DFT results

trigonal COTh3 in P3m1 was studied in DFT (r2SCAN), where its cell volume V equals 108.0 Å³, its number of formula units Z equals 1 and its volume per atom equals 21.60 Å³.
Within DFT (PBEsol), hexagonal yttrium disilicide is found to have a unit cell volume of 55.83 Å³, a number of formula units Z of 1 and a volume per atom of 18.61 Å³.